Calculated properties

Within DFT (PBEsol), Al7As6Sb (R3m) is found to have a unit cell volume (hexagonal axes, 42 atoms) of 995.2 Å³ and a volume per atom of 23.70 Å³.